Crystal, Symmetry, Method, Result
rhombohedral InAlO3, R-3c, DFT-LDA, volume of the conventional unit cell (hexagonal axes) 290.9 Å³; number of atoms in the cell 30
cubic GeF3, Fm-3m, WC, volume of the conventional unit cell 516.5 Å³; number of atoms in the cell 32; volume per atom 16.14 Å³